crystal & symmetry & theory & result \\
\hline
Hg3S2Se & I-4m2 & GGA-PBEsol & cell volume V (12 atoms) 318.9 Å³; volume per atom 26.57 Å³ \\
CoPdNi4Si12 & Cmmm & PET-OMat-S (machine-learned potential) & cell volume V 491.0 Å³; number of formula units Z 2 \\
Nb2IrZn & P4/mmm & N12 & cell volume V (4 atoms) 63.15 Å³; volume per atom 15.79 Å³ \\
TeOF2 & Pca21 & HSE06+D3(BJ) & cell volume V 259.0 Å³; number of atoms in the cell 16 \\
ZnGa2SiO6 & P21/c & r²SCAN & cell volume V 413.2 Å³; number of atoms in the cell 40; volume per atom 10.33 Å³ \\
orthorhombic ZnSnN2 & Pna21 & GGA-PBEsol & cell volume V 213.3 Å³; number of atoms in the cell 16 \\
AgNO2 & Imm2 & r2SCAN+D3(BJ) & cell volume V (8 atoms) 104.3 Å³ \\
Li4SrSe2I2 & P4/mmm & PET-OMat-S (machine-learned potential) & cell volume V (Z = 1) 258.3 Å³; volume per atom 28.70 Å³ \\
Ga4As3P & P-43m & r²SCAN & cell volume V 176.8 Å³; number of formula units Z 1 \\
Ni4Au3In2 & C2/m & HSEsol & cell volume V 258.2 Å³; number of atoms in the cell 18 \\
SrPt2Cu3 & P6/mmm & BEEF-vdW & cell volume V 107.3 Å³; number of formula units Z 1; volume per atom 17.88 Å³ \\
CoB & Pm-3m & PET-OMat-S (machine-learned potential) & cell volume V (Z = 1) 15.27 Å³; volume per atom 7.637 Å³ \\
Ce2Ni2Al & P4/mbm & r²SCAN & cell volume V 191.5 Å³; number of formula units Z 2 \\
Bi4O3Te3 & C2 & PBE+D3(BJ) & cell volume V 519.5 Å³; number of atoms in the cell 20; volume per atom 25.97 Å³ \\
NaAuGe & Imm2 & GGA-PBE & cell volume V 252.1 Å³; number of formula units Z 4; volume per atom 21.01 Å³ \\
In2Ga2P3As & R3m & r²SCAN & cell volume V (hexagonal axes) 566.2 Å³; number of atoms in the cell 24 \\
thortveitite-type Sc2Ge2O7 & - & rigid-ion Morse (force field) & cell volume V 276.9 Å³; number of formula units Z 2 \\
ZnHg4SSe4 & Imm2 & PET-MAD-S 1.6 (machine-learned potential) & cell volume V 549.2 Å³; number of formula units Z 2 \\
GaAs & P42/mnm & r2SCAN+D3(BJ) & cell volume V 190.7 Å³; number of formula units Z 4; volume per atom 23.83 Å³ \\
TiCl3 & C2/m & r2SCAN+U+rVV10 & cell volume V (Z = 4) 387.4 Å³ \\
Cs2Cu2AuBr6 & C2/m & r2SCAN+rVV10 & cell volume V 686.0 Å³; number of formula units Z 2 \\
NaSr2YOs4Si4 & P4/mmm & r²SCAN & cell volume V (Z = 1) 265.4 Å³ \\
Rb2SbBr5 & I4mm & r2SCAN+rVV10 & cell volume V 581.0 Å³; number of formula units Z 2 \\
MoZnAl2 & I-4m2 & SevenNet-0 (machine-learned potential) & cell volume V (Z = 2) 117.9 Å³ \\
CoMnO2 & Pna21 & r2SCAN+U+rVV10 & cell volume V (16 atoms) 199.7 Å³; volume per atom 12.48 Å³ \\
Bi24V2O41 & P222 & r²SCAN & cell volume V 1088 Å³; number of atoms in the cell 67; volume per atom 16.24 Å³ \\
Mg2CdZn3O6 & Cm & GGA-PBE & cell volume V 312.6 Å³; number of formula units Z 2; volume per atom 13.02 Å³ \\
Ba4Au2BiP & Pmmm & HSE & cell volume V 267.5 Å³; number of atoms in the cell 8 \\
CoNi7 & Fm-3m & PET-OMat-S (machine-learned potential) & cell volume V 344.7 Å³; number of atoms in the cell 32 \\
ordered WS0.5Se1.5 & C2/m & PBE+D3(BJ) & cell volume V (24 atoms) 462.2 Å³; volume per atom 19.26 Å³ \\
orthorhombic NiGe & - & r²SCAN & cell volume V 106.2 Å³; number of formula units Z 4; volume per atom 13.28 Å³ \\
Ba2SrAl2SnO9 & P-3m1 & GGA-PBEsol & cell volume V (Z = 1) 184.1 Å³ \\